First-principles data

Within r²SCAN+rVV10, CdLiNaTe2 in P3m1, no. 156 is found to have an atomic volume of 28.1 Å³ per atom.
CuAgBaCl5 in C2/c, no. 15 was studied in HSE06 hybrid DFT, where its calculated band gap equals 0.60 eV.
Within r²SCAN+U, Fe2La2RaO7 in I4/mmm, no. 139 is found to have a conduction-band density-of-states effective mass of 29 mₑ, a conduction-band effective DOS at 300 K of 3.9e+21 cm⁻³, a CB1–CB2 separation within the CBM spin channel of 0.00 eV, an effective mass of holes of 1.2 mₑ, a DOS effective mass m*_DOS (holes) of 2.8 mₑ and a valence-band effective DOS at 300 K of 1.2e+20 cm⁻³.
Within r2SCAN meta-GGA, Mo3Hf4K2Si3O24 in C2, no. 5 is found to have a formation enthalpy of -2.89 eV atom⁻¹.
HgTlNaS2 in C2/m, no. 12 was studied in r²SCAN+rVV10, where its E_hull equals 67 meV atom⁻¹, its cohesive energy per atom equals 2.64 eV atom⁻¹, its density equals 6.19 g/cm3 and its ΔHf (incl. SOC) equals -0.553 eV atom⁻¹.
Al2Se3 in Cc, no. 9 was studied in r2SCAN meta-GGA, where its bulk modulus B equals 33 GPa.
Zn5Y in P63/mmc, no. 194 was studied in r2SCAN meta-GGA, where its plasma frequency equals 2.95 eV, its RMS Fermi velocity equals 4.78 ×10⁵ m/s, its bulk resistivity × electron mean free path equals 29.3 ×10⁻¹⁶ Ω m², its ħω_p,min equals 2.94 eV, its ħω_p (max) equals 2.95 eV and its product of resistivity and electron mean free path along the most favourable axis equals 28.9 ×10⁻¹⁶ Ω m².
In2Sn2Bi3 in Cmmm was studied in r²SCAN+rVV10 (remark: elastically unstable), where its density equals 8.77 g/cm3.